TiTa2B6 (space group P6/mmm) by DFT-r2SCAN → K_0 300 GPa
Hf2Ge (space group I4/mcm) by DFT-r2SCAN → K_0 142 GPa
Ta8Au (space group I4/mmm) by DFT-PBEsol → K_0 212 GPa
Hf2CoNiIr2Al2 (space group P-4m2) by DFT-r2SCAN → K_0 199 GPa
karrooite (MgTi2O5) (space group Cmcm) by vdW-DF3-opt2 → K_0 169 GPa [measured: bulk modulus 165 GPa (karrooite, pseudobrookite type, ordered cations, isothermal, K' fixed at 4, high-pressure X-ray diffraction)]
Ti2Co3Zn2 (space group R-3m) by DFT-r2SCAN → K_0 125 GPa
RbK2AuO2 (space group Pnnm) by DFT-r2SCAN → K_0 26 GPa
Ba3GeI2 (space group Fddd) by r2SCAN+rVV10 → K_0 22 GPa